Ti3NbC4 [R-3m] by PBEsol → volume of the unit cell (hexagonal axes, 24 atoms) 244.6 Å³
InGa3S6 [P-31m] by r2SCAN+rVV10 → volume of the unit cell 196.9 Å³, number of formula units Z 1
TiTa2 [P-3m1] by PET-OMat-S (machine-learned potential) → volume of the unit cell 53.65 Å³, number of formula units Z 1, volume per atom 17.88 Å³
AuInSSe [Cm] by HSE06 (remark: doubtful: this method may have relaxed the cell to another structure than the given one) → volume of the unit cell 223.7 Å³, number of atoms in the cell 8, volume per atom 27.96 Å³
cuprous nitride [P6322] by PBE → volume of the unit cell 90.46 Å³, number of formula units Z 2, volume per atom 11.31 Å³
Ga3SbAs2 [P3m1] by PET-MAD-S 1.6 (machine-learned potential) → volume of the unit cell (Z = 1) 148.9 Å³, volume per atom 24.82 Å³
LiCu2TaSe4 [P-42m] by r2SCAN+rVV10 → volume of the unit cell 193.4 Å³, number of formula units Z 1, volume per atom 24.17 Å³
nitrosyl hexafluoroarsenate [R3] by r2SCAN+rVV10 → volume of the unit cell (hexagonal axes, 27 atoms) 343.2 Å³
Nb2MoRu [Fm-3m] by mBEEF → volume of the unit cell 254.2 Å³, number of formula units Z 4, volume per atom 15.89 Å³
FePdNi6 [P-6m2] by PET-OMat-S (machine-learned potential) → volume of the unit cell 92.34 Å³, number of formula units Z 1
LaAlPAs [Cm] by PBEsol → volume of the unit cell (16 atoms) 404.9 Å³
Sc2YGa3N6 [Cm] by PBE → volume of the unit cell 280.3 Å³, number of formula units Z 2, volume per atom 11.68 Å³
AuMg2GaO4 [I-42m] by PBEsol → volume of the unit cell 203.1 Å³, number of atoms in the cell 16, volume per atom 12.69 Å³
Ba3Mg3Pd3Zn2Cd [Cm] by r²SCAN → volume of the unit cell 651.4 Å³, number of atoms in the cell 24
Rb2LaScS4 [P2/m] by PBEsol → volume of the unit cell 213.5 Å³, number of atoms in the cell 8
Li3NdSb2 [P-3m1] by r²SCAN → volume of the unit cell 134.3 Å³, number of formula units Z 1